Calculated properties

Crystal	Symmetry	System	Theory	DOS within ~0.2 eV of E$_{F}$ [states/eV per atom]
CsTcBr$_{6}$	R$\bar{3}$m, rhombohedral	on the lattice of CsTcCl6	DFT-PBEsol	0.796